Simulation summary

[r2SCAN] Y3Fe2Si3 (space group Cmcm): unit cell volume (Z = 4) = 604.2 Å³, volume per atom = 18.88 Å³
[r2SCAN+rVV10] CsHg2InBr8 (space group P-1): conventional cell volume = 391.3 Å³, number of atoms in the cell = 12, volume per atom = 32.61 Å³
[r2SCAN] ZnGeF4 (space group P21/c): unit cell volume = 335.5 Å³, number of formula units Z = 4
[r2SCAN] MoFePtNi (space group I-4m2) (remark: doubtful): unit-cell volume (8 atoms) = 105.9 Å³
[PET-OMAD-S (machine-learned potential)] sodium hydrogen selenide (space group Ama2): volume of the conventional unit cell = 246.7 Å³, number of atoms in the cell = 12
[r2SCAN+rVV10] AlGeS3 (space group R-3): cell volume (hexagonal axes, Z = 6) = 594.3 Å³, volume per atom = 19.81 Å³
[r2SCAN] IrCd4 (space group Im-3m): volume of the conventional unit cell (10 atoms) = 240.6 Å³
[PBE] ordered Sn0.5Ge0.5Te (space group Cm): cell volume (16 atoms) = 492.0 Å³, volume per atom = 30.75 Å³
[PBEsol] Cs2PdF6 (space group Fm-3m): unit-cell volume = 714.6 Å³, number of formula units Z = 4, volume per atom = 19.85 Å³
[r2SCAN] W2Pd2AgAu (space group Imma): unit cell volume (24 atoms) = 383.5 Å³, volume per atom = 15.98 Å³
[r2SCAN+rVV10] V3PdSb3 (space group P1): unit cell volume = 269.6 Å³, number of atoms in the cell = 14, volume per atom = 19.26 Å³
[r2SCAN] InGa2AlSb4 (space group P3m1): unit-cell volume = 244.2 Å³, number of formula units Z = 1
[B3LYP] perovskite cerium tantalum nitride (space group Pnma): volume of the conventional unit cell (Z = 4) = 257.0 Å³, volume per atom = 12.85 Å³
[SevenNet-0 (machine-learned potential)] Pt4Pd3In (space group I4/mmm): unit cell volume (Z = 2) = 258.2 Å³
[PET-MAD-S 1.6 (machine-learned potential)] ordered ThNBr0.25Cl0.75 (space group I4mm): unit cell volume = 481.6 Å³, number of atoms in the cell = 24
[r2SCAN] Sr3Be4N4Te (space group P4/nbm): cell volume V (48 atoms) = 730.6 Å³, volume per atom = 15.22 Å³
[r2SCAN] Sc4RuZnGa2 (space group R-3m): cell volume V (hexagonal axes, 24 atoms) = 428.9 Å³, volume per atom = 17.87 Å³
[PBE] CsPt2Si (space group R-3m): unit cell volume (hexagonal axes) = 317.3 Å³, number of atoms in the cell = 12
[HSE06] LiLaO2 (space group P2_1/c): cell volume (Z = 4) = 208.2 Å³, volume per atom = 13.01 Å³
[BEEF-vdW] MgAs3P (space group Pc): unit cell volume = 233.3 Å³, number of formula units Z = 2, volume per atom = 23.33 Å³
[PBEsol] MnCo2Pt9 (space group P4/mmm): unit cell volume (12 atoms) = 170.7 Å³, volume per atom = 14.22 Å³
[PET-MAD-S 1.6 (machine-learned potential)] AgIn (space group P4/mmm): cell volume V (Z = 1) = 40.49 Å³, volume per atom = 20.25 Å³
[PBE+D3(BJ)] In2AlSb3 (space group P3m1): unit-cell volume (6 atoms) = 199.3 Å³, volume per atom = 33.21 Å³
[r2SCAN] GeV4C4Sn (space group P3m1): cell volume V = 134.9 Å³, number of formula units Z = 1, volume per atom = 13.49 Å³